{"formula": "Lu2Ni8ZnAu", "sg": "P-4m2, no. 115", "xc": "PBEsol", "ΔHf [eV/atom]": -0.4}
{"formula": "AuGa5Te8", "sg": "P-42m", "xc": "r²SCAN+rVV10", "ΔHf [eV/atom]": -0.3}
{"formula": "ordered Ga0.75Al0.25N", "sg": "P6_3mc, no. 186", "xc": "HSE06", "ΔHf [eV/atom]": -0.8}
{"formula": "BiAlO3", "sg": "R-3c, no. 167", "xc": "r2SCAN", "ΔHf [eV/atom]": -2.3}
{"formula": "Lu2PoS2", "sg": "Immm", "xc": "r²SCAN+rVV10", "ΔHf [eV/atom]": -1.9}
{"formula": "K5MnZrTaO5F6", "sg": "P4/nmm, no. 129", "xc": "r²SCAN+U+rVV10", "ΔHf [eV/atom]": -3.1}
{"formula": "CsBiSTe", "sg": "R3m, no. 160", "xc": "PBEsol", "ΔHf [eV/atom]": -0.7}
{"formula": "Pr3SiN3Se2", "sg": "R-3, no. 148", "xc": "r2SCAN", "ΔHf [eV/atom]": -1.8}